DFT results

Crystal & Symmetry & Theory & Result \\
\hline
HfLaC & Pmmn, #59 & optB88-vdW & volume of the conventional unit cell 128.6 Å³; number of formula units Z 2; volume per atom 21.43 Å³ \\
titanium mononitride & - & PBE & unit-cell volume (8 atoms) 76.73 Å³ \\
LiCdIn3Bi4 & P-43m & r2SCAN+rVV10 & cell volume V 306.4 Å³; number of atoms in the cell 9 \\
Sn₂Mg₅Ge₂ & Cmce, #64 & r2SCAN & volume of the conventional unit cell 780.8 Å³; number of formula units Z 4; volume per atom 21.69 Å³ \\
Tl₂GeS₃ & P1̄, #2 & r2SCAN & unit-cell volume (12 atoms) 333.6 Å³ \\
C₁₂Cl₈N₄O₂ & C2/m, #12 & SevenNet-l3i5+D3(BJ) (machine-learned potential) & conventional cell volume 820.5 Å³; number of atoms in the cell 52 \\
BiNbZr & Fmmm, #69 & r2SCAN & unit-cell volume 539.8 Å³; number of formula units Z 8 \\
HfZnN₂ & P3m1, #156 & r2SCAN & unit cell volume 47.98 Å³; number of formula units Z 1 \\
BiNa₂H & I4mm, #107 & r2SCAN & volume of the unit cell (Z = 2) 217.2 Å³ \\
KAuTe & Pmma & rev-vdW-DF2 & cell volume 213.8 Å³; number of atoms in the cell 6 \\
platinum monosulfide & P4₂/mmc, #131 & PBE+D3 & unit cell volume (4 atoms) 73.76 Å³ \\
Al₈W₂Ti & C2/m, #12 & PBE & unit cell volume (Z = 2) 339.2 Å³ \\